{"compound": "trigonal BiBrLi2Se2", "space_group": "No. 164", "method": "r2SCAN, quasi-harmonic to first order, at constant pressure, with the electrons' part, if any", "r2SCAN isobaric heat capacity at 300 K [J/(mol K)]": 159.6}
{"compound": "ZnAl2S4", "space_group": "I-42m", "method": "PBEsol, quasi-harmonic to first order, at constant pressure", "isobaric heat capacity C_p at 300 K (PBEsol) [J/(mol K)]": 150.5}